{"formula": "Co4Cu", "case": "film, in (110) orientation,, roughly 12 Å in thickness, a {210} face of the cubic parent, outermost cobalt substituted with platinum", "xc": "PBEsol+DMFT", "electronic specific heat coefficient Cel/T [mJ/(mol K²)]": 86.05}
{"formula": "Cr3Ga", "sg": "Fm-3m", "xc": "PBEsol+DMFT", "electronic specific heat coefficient Cel/T [mJ/(mol K²)]": 15.920}
{"formula": "CoCu6Al", "sg": "P4/mmm", "xc": "PBEsol+DMFT", "electronic specific heat coefficient Cel/T [mJ/(mol K²)]": 14.944}
{"formula": "Sn2NbTe2", "sg": "I4/mmm", "xc": "PBEsol+DMFT", "electronic specific heat coefficient Cel/T [mJ/(mol K²)]": 7.995}
{"formula": "Co2Fe", "sg": "C2/c", "case": "uniaxially strained by +2.4% along [010]", "xc": "PBEsol+DMFT", "electronic specific heat coefficient Cel/T [mJ/(mol K²)]": 35.91}
{"formula": "Zr3PtNi2Zn3", "sg": "P-62m", "xc": "PBEsol+DMFT", "electronic specific heat coefficient Cel/T [mJ/(mol K²)]": 13.977}
{"formula": "TiMoS3Se", "sg": "P3m1", "case": "uniaxially strained by +0.75% along [11-20]", "xc": "PBEsol+DMFT", "electronic specific heat coefficient Cel/T [mJ/(mol K²)]": 3.552}
{"formula": "SrRuN3", "sg": "Cmcm", "xc": "PBEsol+DMFT", "electronic specific heat coefficient Cel/T [mJ/(mol K²)]": 4.680}
{"formula": "IrNiCu4", "sg": "P4/mmm", "xc": "PBEsol+DMFT", "electronic specific heat coefficient Cel/T [mJ/(mol K²)]": 15.072}
{"formula": "VTaS4", "sg": "Pnc2", "xc": "PBEsol+DMFT", "electronic specific heat coefficient Cel/T [mJ/(mol K²)]": 25.350}
{"formula": "Ba2SrRuS6", "sg": "I4/m", "xc": "PBEsol+DMFT", "electronic specific heat coefficient Cel/T [mJ/(mol K²)]": 3.60}
{"formula": "CaTi2O4", "sg": "Cmcm", "xc": "PBEsol+DMFT", "electronic specific heat coefficient Cel/T [mJ/(mol K²)]": 10.654}
{"formula": "InVSe2", "sg": "P-6m2", "case": "+2.25% shear, axes [0001] and [1-100]", "xc": "PBEsol+DMFT", "electronic specific heat coefficient Cel/T [mJ/(mol K²)]": 5.872}
{"formula": "Sc4HfTiIn6", "sg": "I4/mmm", "case": "biaxial ε∥ = +1.5%, (001) plane", "xc": "PBEsol+DMFT", "electronic specific heat coefficient Cel/T [mJ/(mol K²)]": 33.78}
{"formula": "Y2WMo", "sg": "P4mm", "xc": "PBEsol+DMFT", "electronic specific heat coefficient Cel/T [mJ/(mol K²)]": 9.028}
{"formula": "Ca4Co3Ir3Pb2", "sg": "R-3m", "case": "2 + 2 superlattice", "xc": "PBEsol+DMFT", "remark": "doubtful: the cells may differ in a second way, such as a distortion that only some of them made, so their differences needn't come from the stated change", "electronic specific heat coefficient Cel/T [mJ/(mol K²)]": 63.64}
{"formula": "SrNi2P2", "sg": "I4/mmm", "case": "+2.4% biaxial strain in the (110) plane", "xc": "PBEsol+DMFT", "electronic specific heat coefficient Cel/T [mJ/(mol K²)]": 8.330}
{"formula": "Mo2Si3C5", "sg": "R3m", "xc": "PBEsol+DMFT", "electronic specific heat coefficient Cel/T [mJ/(mol K²)]": 11.43}
{"formula": "Zr4TiN5", "sg": "C2/m", "xc": "PBEsol+DMFT", "electronic specific heat coefficient Cel/T [mJ/(mol K²)]": 8.81}
{"formula": "Zr4RhFe", "sg": "I422", "xc": "PBEsol+DMFT", "electronic specific heat coefficient Cel/T [mJ/(mol K²)]": 15.450}
{"formula": "CaRh2GaSi", "sg": "I4mm", "xc": "PBEsol+DMFT", "electronic specific heat coefficient Cel/T [mJ/(mol K²)]": 4.660}
{"formula": "CoCuP", "sg": "P4/nmm", "xc": "PBEsol+DMFT", "electronic specific heat coefficient Cel/T [mJ/(mol K²)]": 4.422}
{"formula": "TiTaAlC", "sg": "P-6m2", "xc": "PBEsol+DMFT", "electronic specific heat coefficient Cel/T [mJ/(mol K²)]": 3.284}
{"formula": "VSn3S7Se", "sg": "P3m1", "case": "biaxial ε∥ = -2%, (0001) plane", "xc": "PBEsol+DMFT", "electronic specific heat coefficient Cel/T [mJ/(mol K²)]": 55.03}